Task: estimate the DFT (r2SCAN) result for MgAgGaTe3 in Cm.
Answer: cell volume (Z = 2) 382.0 Å³

Task: estimate the MACE-MPA-0+D3(BJ) (machine-learned potential) result for monoclinic In2AlGaS2Se2 in Pm.
Answer: volume of the unit cell 412.2 Å³ and number of formula units Z 2